compound & space group & case & theory & result \\
\hline
PtZrVS6 & P3m1 & - & PBEsol+DMFT & electronic specific-heat coefficient γ 46.251 mJ/(mol K²) \\
Ag2SrBa4 & P21/m & - & r²SCAN & energy above hull (E_hull) 57 meV per atom; atomisation energy per atom 2.35 eV/atom; DOS(EF) 0.91 per eV per atom; unrenormalized Sommerfeld coefficient γ0 14.98 mJ/(mol K²); D_calc 4.20 g cm⁻³ \\
Rh7Y4As6 & Im-3m & temperature: 300 & self-consistent phonons (a learned potential corrected by r2SCAN, on DFT's structure as the potential relaxed it when warm) & SCPH vibrational entropy S_vib at 300 K (r2SCAN-corrected potential) 585 J/(mol K); temperature above which the structure is dynamically stable by SCPH with a machine-learning potential corrected to r2SCAN 0.0 K; anharmonicity measure σ^A at 300 K without zero-point motion (SCPH, r2SCAN-corrected potential) 0.20 \\
In2Rh2Ba & P4/nmm & - & r²SCAN & energy above hull (E_hull) 28 meV per atom; atomisation energy per atom 4.04 eV/atom; DOS(EF) 0.45 per eV per atom; unrenormalized Sommerfeld coefficient γ0 5.30 mJ/(mol K²); D_calc 8.05 g cm⁻³ \\
Ti2MoRu & P4/mmm & - & r²SCAN & energy above hull (E_hull) 76 meV per atom; atomisation energy per atom 5.75 eV/atom; DOS(EF) 0.89 per eV per atom; unrenormalized Sommerfeld coefficient γ0 8.40 mJ/(mol K²); D_calc 8.11 g cm⁻³ \\
Cu5Sn4 with Pt substituted for 3 of the 15 Cu atoms and In for 2 of the 12 Sn atoms & - & - & r²SCAN & ΔV/V on formation from the elements -6.54 %; formation enthalpy -0.195 eV/atom; energy above the convex hull of competing phases 0.011 eV/atom \\
VInSe2 & P-6m2 & - & PBEsol+DMFT & electronic specific-heat coefficient γ 5.868 mJ/(mol K²) \\
BiSb3Se6 & P21/m & - & r2SCAN+rVV10, harmonic, at constant volume & harmonic vibrational heat capacity at 298 K calculated with r2SCAN 243 J/(mol K) \\
Ni2Sb2Te5 & Cm & - & PET-MAD, harmonic, at constant volume, on a structure that the potential relaxed and DFT didn't & harmonic phonon heat capacity at 298 K calculated with a machine-learned potential 217.8 J/(mol K) \\
KCuMnS3 & P21/m & - & r²SCAN & energy above hull (E_hull) 15 meV per atom; atomisation energy per atom 3.68 eV/atom; DOS(EF) 0.28 per eV per atom; unrenormalized Sommerfeld coefficient γ0 3.96 mJ/(mol K²); D_calc 3.46 g cm⁻³ \\
AlFe2Ca & Pmma & - & r²SCAN & energy above hull (E_hull) 142 meV per atom; atomisation energy per atom 3.79 eV/atom; DOS(EF) 0.59 per eV per atom; unrenormalized Sommerfeld coefficient γ0 5.56 mJ/(mol K²); D_calc 4.05 g cm⁻³ \\
In5PdBa & P4/mmm & - & r²SCAN & energy above hull (E_hull) 116 meV per atom; atomisation energy per atom 3.02 eV/atom; DOS(EF) 0.39 per eV per atom; unrenormalized Sommerfeld coefficient γ0 6.37 mJ/(mol K²); D_calc 7.30 g cm⁻³ \\